First-principles data

Within r2SCAN, the a-GeO2/GaN insulator-semiconductor interface (remark: a learned potential made the glass) is found to have an insulator mass density ρ of 3.56 g/cm3 and an electronic contribution to the insulator's dielectric constant of 2.55.
Within r2SCAN, the a-Ge0.8Ta0.2O2.1/4H-SiC insulator-semiconductor interface (remark: a learned potential made the glass) is found to have an insulator mass density ρ of 4.219 g/cm3 and an electronic contribution to the insulator's dielectric constant of 2.756.
Within r2SCAN, amorphous Dy0.6Ga0.4O1.5 on 4H-SiC (remark: a learned potential made the glass) is found to have an insulator mass density ρ of 7.137 g/cm3 and an electronic contribution to the insulator's dielectric constant of 3.650.
amorphous Be0.5Hf0.5O0.91N0.39 on GaN was studied in r2SCAN (remark: a learned potential made the glass), where its insulator mass density ρ equals 7.289 g/cm3 and its electronic contribution to the insulator's dielectric constant equals 4.401.